Calculated properties

We ran r²SCAN on AlCsS3Zn in Amm2 and found that its unit cell volume (Z = 8) is 1194 Å³.

We ran CHGNet 0.3.0 (machine-learned potential) on BaFeNiO8P2 in R3 and found that its unit cell volume (hexagonal axes) is 498.3 Å³ and its number of formula units Z is 3.

When AuLi2NaO in P4/mmm is calculated with SOGGA11, the unit cell volume (5 atoms) is 73.55 Å³ and the volume per atom is 14.71 Å³.

We ran GGA-PBEsol on AgAlTe2 in I-42d and found that its unit cell volume (Z = 4) is 477.9 Å³ and its volume per atom is 29.87 Å³.

When Ca6O8Sn in Fm-3m is calculated with r2SCANh, the unit cell volume is 859.2 Å³ and the number of formula units Z is 4.

When Fe11TbW in Imm2 is calculated with r²SCAN, the unit cell volume is 347.1 Å³, the number of formula units Z is 2 and the volume per atom is 13.35 Å³.

When Hg2PbTe4Zn in Pmm2 is calculated with PET-MAD-S 1.6+D3(BJ) (machine-learned potential), the unit cell volume is 283.3 Å³ and the number of atoms in the cell is 8.

We ran r²SCAN on GeMg2Pt in P63/mmc and found that its unit cell volume (8 atoms) is 140.9 Å³.